| Compound | Symmetry | Theory | Sommerfeld constant [mJ/(mol K²)] |
|---|---|---|---|
| ZrTiSi | P4/nmm, no. 129 | PBEsol+DMFT | 7.881 |